Calculated properties

glassy B21.9Si15.8O57.9N4.4; r2SCAN+rVV10 (remark: a learned potential made the glass; the cells have voids); compressional wave velocity 5.03 km/s; v_T 2.90 km/s
amorphous Si78B13Al9 oxynitride with 71% N; r2SCAN+rVV10 (remark: a learned potential made the glass); compressional wave velocity 9.02 km/s; v_T 5.20 km/s
glassy Al21.5B10.2Si7.4O57.8N3; r2SCAN+rVV10 (remark: a learned potential made the glass); compressional wave velocity 6.69 km/s; v_T 3.79 km/s
Ag (elemental silver); SCAN; P-wave velocity 3.79 km/s; transverse speed of sound 1.72 km/s; Debye temperature 221 K; vs experimental value: longitudinal speed of sound = 3.646 km/s (298 K, quasi-isotropic), transverse speed of sound = 1.61 km/s (isotropic), Debye temperature = 226 K